Computed values

Q: What does DFT-r2SCAN give for Rb2KNaPb4 [Cmcm]?
A: The cell volume V is 1321 Å³, the number of formula units Z is 4 and the volume per atom is 41.27 Å³.

Q: What does r2SCAN+U give for In2CrO3 [P-3]?
A: The unit cell volume is 1025 Å³, the number of formula units Z is 12 and the volume per atom is 14.23 Å³.